First-principles data

Formula & Symmetry & Case & Functional & Result \\
\hline
Ta$_6$FeAlGa & No. 174 & - & PBEsol+DMFT & largest lasting moment of a d shell in the paramagnet 0.124 μB; largest instantaneous moment of a d shell 1.726 μB; mass enhancement of the quasiparticles 1.049 \\
Mn$_5$Fe$_2$Co$_3$ & No. 123 & -2% biaxial strain parallel to (100) & PBEsol+DMFT & largest lasting moment of a d shell in the paramagnet 2.983 μB; largest instantaneous moment of a d shell 3.282 μB \\
Sc$_2$Co$_3$Ga & No. 166 & - & PBEsol+DMFT & largest lasting moment of a d shell in the paramagnet 0.289 μB; largest instantaneous moment of a d shell 1.450 μB; mass enhancement of the quasiparticles 1.422 \\
Pt$_7$Pd & No. 225 & at 6 GPa & PBEsol+DMFT & largest lasting moment of a d shell in the paramagnet 0.097 μB; largest instantaneous moment of a d shell 0.756 μB; mass enhancement of the quasiparticles 1.018 \\